DFT (r2SCAN) gives MoON (P21/m, No. 11) a conventional cell volume of 75.36 Å³, a number of atoms in the cell of 6 and a volume per atom of 12.56 Å³.
DFT (r2SCAN) predicts that Hg2W8V4Ti (P21/m, No. 11) has a conventional cell volume of 970.8 Å³ and a number of formula units Z of 4.
B3LYP gives CoCaS2O8 (C2/m, No. 12) a conventional cell volume (Z = 2) of 310.3 Å³.
WC gives natroxalate (NaCO2) a conventional cell volume (Z = 4) of 190.1 Å³ and a volume per atom of 11.88 Å³.